Compound & Symmetry & System & Method & Remark & Surface electron affinity [eV] \\
\hline
(2-1-16) YAg$_3$Te$_3$ surface & R-3 & terminated by Ag$_2$Te$_2$ over AgTe, from the bulk band edges & r2SCAN+rVV10 & - & 3.72 \\
(010) BaAu$_2$VSe$_4$ surface & I222 & 7.8 Å film & BEEF-vdW & - & 5.02 \\
(11-20) CaZrO$_3$ surface & R3c & 5.6 Å film & PBEsol & - & 2.14 \\
(100) C$_7$H$_7$KO$_6$S surface & P-1 & terminated by H$_2$O$_2$ over 2 H, from the bulk band edges & HSE06 & - & 3.02 \\
(001) CaLa$_2$O$_4$ surface & Pnma & terminated by O over O and Ca, from the bulk band edges & r²SCAN & - & 1.81 \\
(010) Li$_2$PbO$_3$ surface & C2/c & 4.6 Å film & HSE06 & - & 3.61 \\
(100) α-HIO$_3$ surface & - & terminated by O over H, I and O, from the bulk band edges & HSE06 & - & 3.10 \\
(001) Y$_2$PbTe$_4$ surface & C2/m & 20.4 Å film & LDA & - & 5.16 \\
Ca2SeS & R-3m & (10-14) surface, ending in Ca2SeS over Ca2SeS, from the bulk band edges & r²SCAN & - & 2.36 \\
(001) BiAlS$_3$ surface & P2$_1$/c & terminated by Bi over S and S, from the bulk band edges & HSE06 & - & 2.53 \\
gahnite (ZnAl$_2$O$_4$) & - & (100) surface plane, terminated by half a layer of Zn over 2 O, from the bulk band edges & HSE06 & - & 1.33 \\
NaLiTe & Pnma & (010) surface, 9.1 Å film & HSE06 & - & 2.21 \\
(10-11) triple perovskite Ba$_3$NiNb$_2$O$_9$ surface & - & terminated by half a layer of NiO$_2$ over BaO, from the bulk band edges & r2SCAN+U & - & 2.23 \\
(001) TiMnO$_4$ surface & P2/c & 7.3 Å film & PBEsol & not the ground state & 5.87 \\
SrBiS2F & P4/nmm & (001) surface, ending in S over Bi, from the bulk band edges & r2SCAN+rVV10 & - & 4.33 \\
GaAl2B2As5 & R3m & (11-20) surface, 7.5 Å film & rev-vdW-DF2 & - & 4.17 \\